Task: estimate the DFT-PBEsol result for double perovskite barium magnesium tungstate.
Answer: average electron effective mass 1.04 m_0

Q: What does DFT (r2SCAN) give for rhombohedral KNbO3 in R3m (+2.25% shear strain between [11-20] and [1-100])?
A: The average electron effective mass is 0.67 m_0.

Q: What does r2SCAN+rVV10 give for Cs$_{3}$Sr$_{2}$Cl$_{7}$ in No. 139?
A: The average electron effective mass is 0.46 m_0.

Q: What does r2SCAN+U give for MnH2P4O12 in P2_1/c?
A: The average electron effective mass is 0.53 m_0.

Q: What does DFT (r2SCAN) give for Tb(SeO3)F in P21/m?
A: The average electron effective mass is 1.90 m_0.

Task: estimate the SCAN result for NaCuH2S2 in Pm.
Answer: average electron effective mass 0.35 m_0

Q: What does DFT-PBEsol give for Sr4Cu4SOSe2F4 in I4mm?
A: The average electron effective mass is 0.30 m_0.

Task: estimate the DFT (LDA) result for Sn$_{2}$Ge$_{2}$S$_{2}$TeSe in No. 6.
Answer: average electron effective mass 0.26 m_0